crystal, symmetry, theory, remark, CsKO2–RbKO2 mixing energy (C2/c endmembers as reference) [meV atom⁻¹]
CsRbK2O4, C2, WC, doubtful: it includes the strain energy of another functional's geometry, -0.945